Calculated properties

formula  space group  functional  remark  magnetic moment [μB per formula unit]
Ge1 Ni10 Si1  P-1  r2SCAN  another spin order may be lower  3.60